r²SCAN predicts that Ag3I2ClBr6 [C2/m] has a unit-cell volume (24 atoms) of 737.3 Å³.

MACE-MPA-0+D3(BJ) (machine-learned potential) gives Lu1 O8 Sc1 Ta2 [P2] a unit-cell volume of 145.1 Å³ and a number of atoms in the cell of 12.